Sn<sub>8</sub>GePb<sub>7</sub> (space group P-4), -1.6% equibiaxial strain in (110) | PET-MAD-S 1.6 (machine-learned potential) | V/N 36.6 Å³/atom
KHg2GaBr4 (space group Fddd) | r2SCAN+rVV10 | V/N 37.3 Å³/atom
RbNiRu2O8 (space group C2/m) | r2SCAN+U | V/N 15.9 Å³/atom
C<sub>8</sub>H<sub>24</sub>N<sub>4</sub>P<sub>4</sub> (space group I4<sub>1</sub>/a) | r2SCAN+rVV10 | V/N 9.4 Å³/atom